HSE06 run on indium sulphide (In2S3) (R-3c), S_i center (remark: further charges may be stable) finished: transition level ε(+2/+4) measured from the VBM = 0.63 eV, transition level ε(+2/+4) measured down from the CBM = 0.77 eV, transition level ε(0/+2) measured from the VBM = 1.12 eV, transition level ε(0/+2) measured down from the CBM = 0.27 eV